Calculated properties

formula & space group & system & method & result \\
\hline
orthorhombic BiNbO4 & Cmc2_1 & -2% axial strain in the [100] direction & HSE06 & longest Bi bond length in the first coordination shell 2.764 Å; ⟨ε⊥⟩ 1.063 % \\
orthorhombic Ba5Bi4 & Cmce & - & r2SCAN & longest Bi bond length in the first coordination shell 3.620 Å \\